rhombohedral Al2 Mg1 S4 in R3̄m | rev-vdW-DF2 | cell volume V (hexagonal axes, Z = 3) 432.7 Å³
tetragonal Ba1 Cd2 Pb2 in I4/mmm | r²SCAN | unit cell volume 317.0 Å³ | number of atoms in the cell 10
rhombohedral La1 Se2 Tl1 in R3̄m | PBEsol | cell volume V (hexagonal axes, Z = 3) 369.6 Å³
tetragonal Ge2 Si2 V1 W1 in P4/mmm | PET-OMAD-S (machine-learned potential) | volume of the unit cell 82.48 Å³ | number of formula units Z 1 | volume per atom 13.75 Å³
orthorhombic Ca2 F1 P1 in Pmmn | r²SCAN | volume of the conventional unit cell 169.6 Å³ | number of atoms in the cell 8
cubic Pt3 V1 in Pm3̄m | r2SCAN+rVV10 | conventional cell volume 58.97 Å³ | number of atoms in the cell 4
Sc4MgRh2Ga in R-3m | r²SCAN | unit cell volume (hexagonal axes, 24 atoms) 438.7 Å³ | volume per atom 18.28 Å³
monoclinic Ag1 In1 Se3 Zn1 in Cm | r2SCAN+rVV10 | unit-cell volume (Z = 2) 309.1 Å³
tetragonal F5 Ir1 Rb1 in P4/mmm | r²SCAN | cell volume (Z = 1) 129.2 Å³
cubic perovskite PbHfO₃ | PBEsol | unit cell volume (5 atoms) 69.83 Å³ | volume per atom 13.97 Å³
orthorhombic Co2 W1 Y2 in Immm | PBEsol | unit cell volume (Z = 2) 180.5 Å³ | volume per atom 18.05 Å³
hexagonal Cu1 Pr1 Si1 in P6₃/mmc | r²SCAN | volume of the unit cell (6 atoms) 124.3 Å³
monoclinic Cd1 Ge1 Li2 Se2 Te2 in C2 | TPSS | cell volume V (Z = 2) 450.5 Å³ | volume per atom 28.16 Å³
tetragonal Al1 Cu1 Mg2 Te4 in I4̄2m | r²SCAN | unit cell volume (Z = 2) 487.6 Å³
BaAuGa3 in I4mm | r²SCAN | unit cell volume 226.3 Å³ | number of formula units Z 2
tetragonal Al1 Mo3 V4 in P4/mmm | r²SCAN | unit cell volume (8 atoms) 114.6 Å³